Calculated properties

[r2SCAN meta-GGA] tetragonal Mg2Ni4C (space group No. 141): reflectance (450 nm) = 42 %, reflectance (550 nm) = 54 %, reflectance (633 nm) = 58 %, reflectance (650 nm) = 59 %
[r2SCAN meta-GGA] La4Au2N (space group Cmce): reflectance (450 nm) = 40 %, reflectance (550 nm) = 50 %, reflectance (633 nm) = 54 %, reflectance (650 nm) = 55 %
[r2SCAN+rVV10] monoclinic Sr2YHfAs4 (space group No. 10): reflectance (450 nm) = 31 %, reflectance (550 nm) = 35 %, reflectance (633 nm) = 34 %, reflectance (650 nm) = 35 %
[r2SCAN meta-GGA] monoclinic Cu3Au2Al2 (space group No. 12): reflectance (450 nm) = 59 %, reflectance (550 nm) = 63 %, reflectance (633 nm) = 65 %, reflectance (650 nm) = 67 %
[r2SCAN meta-GGA] cubic Tm3Ni6Si2 (space group No. 229): reflectance (450 nm) = 51 %, reflectance (550 nm) = 66 %, reflectance (633 nm) = 69 %, reflectance (650 nm) = 69 %
[r2SCAN meta-GGA] tetragonal FeNi2AuN (space group No. 123): reflectance (450 nm) = 45 %, reflectance (550 nm) = 46 %, reflectance (633 nm) = 50 %, reflectance (650 nm) = 51 %
[r2SCAN meta-GGA] orthorhombic IrGe4 (space group No. 68): reflectance (450 nm) = 51 %, reflectance (550 nm) = 51 %, reflectance (633 nm) = 53 %, reflectance (650 nm) = 54 %
[r2SCAN+rVV10] monoclinic La6P2NTe3 (space group No. 12): reflectance (450 nm) = 27 %, reflectance (550 nm) = 26 %, reflectance (633 nm) = 22 %, reflectance (650 nm) = 21 %
[r2SCAN meta-GGA] HfNbRh6 (space group P-6m2): reflectance (450 nm) = 66 %, reflectance (550 nm) = 61 %, reflectance (633 nm) = 58 %, reflectance (650 nm) = 58 %
[r2SCAN meta-GGA] orthorhombic HfPt6Zn5 (space group No. 65): reflectance (450 nm) = 52 %, reflectance (550 nm) = 52 %, reflectance (633 nm) = 52 %, reflectance (650 nm) = 52 %
[r2SCAN meta-GGA] orthorhombic Sc2PtGa3 (space group No. 69): reflectance (450 nm) = 49 %, reflectance (550 nm) = 53 %, reflectance (633 nm) = 54 %, reflectance (650 nm) = 54 %
[r2SCAN+rVV10] monoclinic In2Ga3Bi2 (space group No. 12): reflectance (450 nm) = 76 %, reflectance (550 nm) = 78 %, reflectance (633 nm) = 79 %, reflectance (650 nm) = 79 %
[r2SCAN meta-GGA] AuZr4N3 (space group P63/mmc): reflectance (450 nm) = 54 %, reflectance (550 nm) = 59 %, reflectance (633 nm) = 64 %, reflectance (650 nm) = 66 %
[r2SCAN meta-GGA] tetragonal HfNiAu (space group No. 107): reflectance (450 nm) = 46 %, reflectance (550 nm) = 46 %, reflectance (633 nm) = 43 %, reflectance (650 nm) = 42 %
[r2SCAN meta-GGA] orthorhombic Ti2TaMo (space group No. 71): reflectance (450 nm) = 49 %, reflectance (550 nm) = 52 %, reflectance (633 nm) = 58 %, reflectance (650 nm) = 59 %
[r2SCAN meta-GGA] Sr3Au3Ga8 (space group C2/m): reflectance (450 nm) = 60 %, reflectance (550 nm) = 62 %, reflectance (633 nm) = 66 %, reflectance (650 nm) = 67 %